Yb2Te4O11 (C2/c) by r2SCAN => bulk over shear modulus 1.49, longitudinal sound speed 4.11 km/s, transverse sound speed 2.44 km/s, mean sound speed 2.71 km/s, Debye temperature 332 K, minimum lattice thermal conductivity 0.85 W/(m K)
orthorhombic La$_2$Li$_2$Si$_3$ (No. 63) by r2SCAN => plasma frequency 1.57 eV, rms Fermi velocity 3.94 ×10⁵ m/s, resistivity times mean free path 84.3 ×10⁻¹⁶ Ω m², lowest plasma frequency 1.07 eV, highest plasma frequency 1.83 eV, resistivity times mean free path along best axis 65.9 ×10⁻¹⁶ Ω m²
tetragonal Cu$_2$HfMg (No. 123) by r2SCAN => interband ε2 (0.5 eV) 33, interband ε2 (0.75 eV) 26, interband ε2 (1 eV) 23, interband ε2 (1.25 eV) 23, interband ε2 (1.5 eV) 27, interband ε2 (2 eV) 12
Er₂CuB₄O₁₀ (P2₁/c), calculated at 600 K by r2SCAN => frequency below which heat is carried in 100 nm grains (50%) 86 cm-1, frequency below which heat is carried in 100 nm grains (90%) 791 cm-1
trigonal CuCoRhIr (No. 156), spins up-up-down-down by r2SCAN => density of states within about 0.4 eV of the Fermi level 1.165 states/eV per atom, largest spin moment on one atom 1.973 μB
monoclinic PdSr$_4$Ba (No. 15) by r2SCAN => elastic constant (C11) 18.2 GPa, elastic constant (C12) 3.9 GPa, elastic constant (C13) 11.2 GPa, elastic constant (C22) 25.1 GPa, elastic constant (C23) 9.1 GPa, elastic constant (C33) 23.1 GPa
monoclinic MoTa$_3$As$_4$P$_4$ (No. 8), neutral Ta monovacancy (next to 5 As, 3 P and 3 Ta), 36-atom cell by r2SCAN => mean outward shift of the defect site's first shell of neighbours -0.003 Å, largest shift of a host atom 0.086 Å
LaPrZr2O7 (Imma) by r2SCAN => electron density of states mass 0.95 m_e, effective density of conduction states at 300 K 2.3e+19 per cm³, distance to the next conduction band 0.58 eV, hole mass 1.8 m_e, hole density of states mass 4.1 m_e, effective density of valence states at 300 K 2.1e+20 per cm³